Simulation summary

According to PBEsol, Sc2Se3 (scandium(III) selenide) in C2/c, No. 15 has a lowest optical phonon frequency at Γ (imaginary shown as negative) of 60.68 cm⁻¹, a directionally averaged linear coefficient of thermal expansion (CTE) at 300 K of 11.89 ×10⁻⁶ K⁻¹, a mode-averaged Grüneisen parameter at T = 300 K of 1.145, a molar heat capacity at constant pressure and 300 K of 119.30 J/(mol K) and an entropy at 298.15 K of 171.65 J/(mol K). At the PBEsol level, B4P2AsSb in P-4m2, No. 115 shows a lowest optical phonon frequency at Γ (imaginary shown as negative) of 124.8 cm⁻¹, a directionally averaged linear coefficient of thermal expansion (CTE) at 300 K of 3.703 ×10⁻⁶ K⁻¹, an in-plane (⊥ c) coefficient of linear thermal expansion at 300 K of 3.580 ×10⁻⁶ K⁻¹, a c-axis coefficient of thermal expansion (CTE) at 300 K of 3.947 ×10⁻⁶ K⁻¹, a mode-averaged Grüneisen parameter at T = 300 K of 0.782 and a molar heat capacity at constant pressure and 300 K of 132.48 J/(mol K). According to PET-OMAD-S (machine-learned potential), Sr2NF (strontium nitride fluoride) in R-3m, No. 166 has a lowest optical phonon frequency at Γ (imaginary shown as negative) of 105.1 cm⁻¹, a directionally averaged linear coefficient of thermal expansion (CTE) at 300 K of 30.77 ×10⁻⁶ K⁻¹, an in-plane (⊥ c) coefficient of linear thermal expansion at 300 K of 24.95 ×10⁻⁶ K⁻¹, a c-axis coefficient of thermal expansion (CTE) at 300 K of 42.42 ×10⁻⁶ K⁻¹, a mode-averaged Grüneisen parameter at T = 300 K of 2.410 and a molar heat capacity at constant pressure and 300 K of 97.64 J/(mol K). At the PET-OMAD-S (machine-learned potential) level, ZrPtSi in Pnma shows a lowest optical phonon frequency at Γ (imaginary shown as negative) of 83.04 cm⁻¹, a directionally averaged linear coefficient of thermal expansion (CTE) at 300 K of 8.606 ×10⁻⁶ K⁻¹, a mode-averaged Grüneisen parameter at T = 300 K of 1.964, a molar heat capacity at constant pressure and 300 K of 68.94 J/(mol K) and an entropy at 298.15 K of 89.40 J/(mol K). At the PET-OMAD-S (machine-learned potential) level, GaAl3As4 in I-42m, No. 121 shows a lowest optical phonon frequency at Γ (imaginary shown as negative) of 82.84 cm⁻¹, a directionally averaged linear coefficient of thermal expansion (CTE) at 300 K of 3.967 ×10⁻⁶ K⁻¹, a mode-averaged Grüneisen parameter at T = 300 K of 0.484, a molar heat capacity at constant pressure and 300 K of 180.00 J/(mol K) and an entropy at 298.15 K of 238.24 J/(mol K). According to r2SCAN, HfNi2Si2 in I4/mmm, No. 139 has a lowest optical phonon frequency at Γ (imaginary shown as negative) of 138.2 cm⁻¹, a directionally averaged linear coefficient of thermal expansion (CTE) at 300 K of 8.931 ×10⁻⁶ K⁻¹, a mode-averaged Grüneisen parameter at T = 300 K of 1.859, a molar heat capacity at constant pressure and 300 K of 111.60 J/(mol K) and an entropy at 298.15 K of 132.05 J/(mol K). According to r2SCAN, PdRhIn2 in Fm-3m has a lowest optical phonon frequency at Γ (imaginary shown as negative) of 104.3 cm⁻¹, a directionally averaged linear coefficient of thermal expansion (CTE) at 300 K of 15.09 ×10⁻⁶ K⁻¹, a mode-averaged Grüneisen parameter at T = 300 K of 2.878, a molar heat capacity at constant pressure and 300 K of 102.12 J/(mol K) and an entropy at 298.15 K of 167.88 J/(mol K). According to PET-OMAD-S (machine-learned potential), HfPdSi in Pnma, No. 62 has a lowest optical phonon frequency at Γ (imaginary shown as negative) of 104.4 cm⁻¹, a directionally averaged linear coefficient of thermal expansion (CTE) at 300 K of 8.878 ×10⁻⁶ K⁻¹, a mode-averaged Grüneisen parameter at T = 300 K of 1.841, a molar heat capacity at constant pressure and 300 K of 69.21 J/(mol K) and an entropy at 298.15 K of 91.05 J/(mol K).